DFT results

Crystal, Symmetry, Method, Result, experiment
CuPt₄Ni₃, Pmma, DFT-r2SCAN, energy above the convex hull 33 meV/atom; cohesive energy per atom 5.18 eV atom⁻¹; DOS at EF 0.89 per eV per atom; γ_band 16.80 mJ/(mol K²); D_calc 16.01 g/cm³; spin-orbit-corrected formation energy per atom -0.102 eV atom⁻¹, -
Ni₇Sc₃P₄, C2/m, DFT-r2SCAN, energy above the convex hull 0.0 meV/atom; cohesive energy per atom 5.14 eV atom⁻¹; DOS at EF 0.54 per eV per atom; γ_band 17.8 mJ/(mol K²); D_calc 6.29 g/cm³, -
Al₄Au₄Ba, I4/m, DFT-r2SCAN, energy above the convex hull 0.0 meV/atom; cohesive energy per atom 3.98 eV atom⁻¹; DOS at EF 0.18 per eV per atom; γ_band 3.78 mJ/(mol K²); D_calc 9.03 g/cm³; spin-orbit-corrected formation energy per atom -0.665 eV atom⁻¹, -
ScHf2ZrP4, P2/m, DFT-r2SCAN, energy above the convex hull 31 meV/atom; cohesive energy per atom 6.01 eV atom⁻¹; DOS at EF 0.38 per eV per atom; γ_band 7.12 mJ/(mol K²); D_calc 7.04 g/cm³; spin-orbit-corrected formation energy per atom -1.508 eV atom⁻¹, -
In₃CoTi₁₂, P4/mmm, DFT-r2SCAN, energy above the convex hull 52 meV/atom; cohesive energy per atom 4.41 eV atom⁻¹; DOS at EF 0.74 per eV per atom; γ_band 27.8 mJ/(mol K²); D_calc 5.67 g/cm³, -
chromium(III) selenide (Cr2Se3), P-31c, DFT-r2SCAN, energy above the convex hull 0.0 meV/atom; cohesive energy per atom 3.74 eV atom⁻¹; DOS at EF 0.04 per eV per atom; γ_band 0.45 mJ/(mol K²); D_calc 5.53 g/cm³, "Cr2Se3 (M (monoclinic, I2/m), C2/m): density = 5.8 g/cm³; Cr2Se3 (phase not stated): cohesive energy = 3.47 eV per atom (heats of formation)"
SnPd₂IrSc₄, R-3m, DFT-r2SCAN, energy above the convex hull 34 meV/atom; cohesive energy per atom 5.24 eV atom⁻¹; DOS at EF 0.52 per eV per atom; γ_band 9.76 mJ/(mol K²); D_calc 7.82 g/cm³; spin-orbit-corrected formation energy per atom -0.901 eV atom⁻¹, -
RuCrTa₂, P4/mmm, DFT-r2SCAN, energy above the convex hull 30 meV/atom; cohesive energy per atom 6.68 eV atom⁻¹; DOS at EF 0.34 per eV per atom; γ_band 3.16 mJ/(mol K²); D_calc 14.09 g/cm³; spin-orbit-corrected formation energy per atom -0.269 eV atom⁻¹, -
InPtPd₂Ba₈, P2/m, DFT-r2SCAN, energy above the convex hull 69 meV/atom; cohesive energy per atom 3.17 eV atom⁻¹; DOS at EF 0.57 per eV per atom; γ_band 16.2 mJ/(mol K²); D_calc 4.65 g/cm³; spin-orbit-corrected formation energy per atom -0.440 eV atom⁻¹, -
SnTa₅B₂, I4/mcm, DFT-r2SCAN, energy above the convex hull 57 meV/atom; cohesive energy per atom 7.36 eV atom⁻¹; DOS at EF 0.33 per eV per atom; γ_band 6.32 mJ/(mol K²); D_calc 14.35 g/cm³; spin-orbit-corrected formation energy per atom -0.444 eV atom⁻¹, -
Cr₁₂Fe₃S₂₀, P-1, DFT-r2SCAN, energy above the convex hull 19 meV/atom; cohesive energy per atom 4.23 eV atom⁻¹; DOS at EF 0.21 per eV per atom; γ_band 17.1 mJ/(mol K²); D_calc 4.01 g/cm³, -
Mg₄Ba, I4/mmm, DFT-r2SCAN, energy above the convex hull 82 meV/atom; cohesive energy per atom 1.78 eV atom⁻¹; DOS at EF 0.51 per eV per atom; γ_band 6.00 mJ/(mol K²); D_calc 2.59 g/cm³, -
Al₇Ag₂Y₃, R-3m, DFT-r2SCAN, energy above the convex hull 0.0 meV/atom; cohesive energy per atom 4.10 eV atom⁻¹; DOS at EF 0.35 per eV per atom; γ_band 9.8 mJ/(mol K²); D_calc 4.80 g/cm³, -
Pd₂CaSb, Pnma, DFT-r2SCAN, energy above the convex hull 0.0 meV/atom; cohesive energy per atom 4.04 eV atom⁻¹; DOS at EF 0.30 per eV per atom; γ_band 2.84 mJ/(mol K²); D_calc 7.39 g/cm³; spin-orbit-corrected formation energy per atom -0.829 eV atom⁻¹, -
CuRh₃Ni₄, I4/mmm, DFT-r2SCAN, energy above the convex hull 41 meV/atom; cohesive energy per atom 4.81 eV atom⁻¹; DOS at EF 0.80 per eV per atom; γ_band 15.12 mJ/(mol K²); D_calc 10.4 g/cm³, -
PdRuZr₆, I4/mmm, DFT-r2SCAN, energy above the convex hull 45 meV/atom; cohesive energy per atom 5.89 eV atom⁻¹; DOS at EF 1.00 per eV per atom; γ_band 18.96 mJ/(mol K²); D_calc 7.66 g/cm³, -